When orthorhombic ScCo2B6 in Immm, No. 71 is calculated with r2SCAN meta-GGA, the volume-specific absorption cross-section σ_abs/V of a small sphere in H₂O (400–700 nm) is 14 μm²/μm³ and the volume-specific absorption cross-section σ_abs/V of a small sphere in H₂O (700–1350 nm) is 4.7 μm²/μm³.
When a magnesium substitutional on copper (MgCu) in monoclinic CuNbO3 in P21/c, No. 14 is calculated with HSE06 hybrid DFT (remark: further charges may be stable), the trap level Et − Ev (0/+) is 1.82 eV and the trap depth Ec − Et (0/+) is 0.00 eV.
We ran r²SCAN+U on NiVO3 in P-1 and found that its square root of the per-axis mean-square displacement (MSD) of Ni at 298 K is 0.064 angstrom, its square root of the per-axis mean-square displacement (MSD) of V at 298 K is 0.060 angstrom and its square root of the per-axis mean-square displacement (MSD) of O at 298 K is 0.070 angstrom.
We ran MACE-MPA-0 (machine-learned potential) on TaNb2Sb3 in Imm2 (at 3 GPa) and found that its lowest Γ-point phonon frequency excluding acoustic modes (imaginary reported as negative) is 45.63 cm^-1.
We ran r²SCAN+rVV10 on tetragonal CuSbAs2 in I-42d, No. 122 and found that its Pugh ratio (K/G) is 2.23, its vl is 4.37 km/s, its transverse elastic wave velocity vt is 2.32 km/s, its average sound velocity is 2.59 km/s, its Debye temperature (ΘD) is 268 K and its lower limit of lattice thermal conductivity is 0.60 W m⁻¹ K⁻¹.
We ran r2SCAN meta-GGA on tetragonal Sc6C2Bi3 in I4/mmm, No. 139 and found that its unscreened Drude plasma frequency ħω_p is 1.74 eV, its minimum unscreened plasma energy over polarizations is 0.79 eV, its lowest plasmon excitation energy is 15.79 eV, its solar absorptance αs (opaque) is 59 %, its T_vis of a 10 nm film is 32 % and its hyperbolic window width is 0.00 eV.
We ran r²SCAN+rVV10 on orthorhombic ordered K0.25Na0.75Cl in Cmmm, No. 65 and found that its electric field gradient Vzz at K is 0.62 ×10²¹ V/m², its K-site field-gradient asymmetry parameter is 0.76, its K quadrupolar coupling magnitude is 0.900 MHz and its highest nuclear quadrupole resonance frequency of potassium is 0.491 MHz.
We ran r²SCAN+rVV10 on La2S3 in Pnma (at 600 K) and found that its lattice thermal conductivity along the a axis is 1.4 W m⁻¹ K⁻¹, its lattice thermal conductivity along [010] is 1.9 W m⁻¹ K⁻¹ and its κ_lat (c axis) is 1.2 W m⁻¹ K⁻¹.